Simulation summary

compound & symmetry & system & method & remark & result \\
\hline
V₂WCN₂ & P3m1 & - & DFT-PBEsol & - & N(E) within ~0.2 eV of E$_{F}$ 0.243 states/eV per atom; G$_{H}$ 268.0 GPa; E$_{Hill}$ 645.7 GPa; c$_{11}$ 677.5 GPa; c$_{12}$ 213.4 GPa; c$_{13}$ 149.8 GPa \\
A7 Sb & - & +2% biaxial strain parallel to (0001), zero out-of-plane strain & DFT-PBEsol & doubtful & N(E) within ~0.2 eV of E$_{F}$ 0.066 states/eV per atom \\